Computed values

Calculations on BaCaRh2In4 (space group Amm2) with r2SCAN yield a single-crystal elastic constant C44 of 25.9 GPa, a single-crystal elastic constant C55 of 31.3 GPa and a single-crystal elastic constant C66 of 53.7 GPa.

With r2SCAN, we obtain for Rb2RhO4 (space group C2/m) a Curie-Weiss temperature θCW of -28 K.